Computed values

At the r2SCAN meta-GGA level, ZrNb3Ga2C2 (P3m1, no. 156) shows an unscreened free-carrier plasma energy ħω_p of 3.55 eV, an unscreened plasma energy (minimum over polarisation directions) of 2.84 eV, a lowest bulk plasmon energy of 18.63 eV, a solar absorptivity of the opaque material of 47 %, a visible light transmission (VLT) through a 10 nm film of 23 % and a width of the energy range where the principal components of Re ε differ in sign of 0.00 eV. At the DFT (PBEsol) level, WIr (Cmmm, no. 65) shows a DOS near EF (about ±0.2 eV) of 0.716 states/eV per atom and a mean Fermi speed of 4.405 10⁵ m/s.